Computed values

Compound; Symmetry; Functional; Calculated bandgap energy [eV]
C3H10Cd2N2Se2; Cmc2_1, orthorhombic; HSE06; 3.40